BaCaZr₂O₆ [Imm2]
functional: r2SCAN meta-GGA
max. electronic part of the linear EO coefficient r: 0.65 pm/V

Mg2AuInS4 [I-42m]
functional: r2SCAN meta-GGA
max. electronic part of the linear EO coefficient r: 0.17 pm/V